Calculated properties

Calculations on ZrTiSnO$_6$ [P4$_2$nm, #102] with r2SCAN yield a cell volume (Z = 2) of 212.2 Å³.

Calculations on hcp Tc [P63/mmc] with PBE yield a cell volume (2 atoms) of 28.88 Å³ and a volume per atom of 14.44 Å³.